Simulation summary

We ran r2SCAN on orthorhombic AgYF4 (Cmmm, #65) and found that its avg. Bader charge (Ag) is 0.81 e, its avg. Bader charge (Y) is 2.40 e and its avg. Bader charge (F) is -0.80 e.
When TaNbMn4 (P-3m1) is calculated with r2SCAN, the avg. Bader charge (Ta) is 0.56 e, the avg. Bader charge (Nb) is 0.64 e and the avg. Bader charge (Mn) is -0.30 e.